Within r2SCAN meta-GGA, the 155Gd Mössbauer spectrum of Rb2Gd4Ag4S9 (space group C2/m) is found to have an average Mössbauer isomer shift (IS) referenced to a source in a matrix of SmPd₃ of 0.56 mm/s.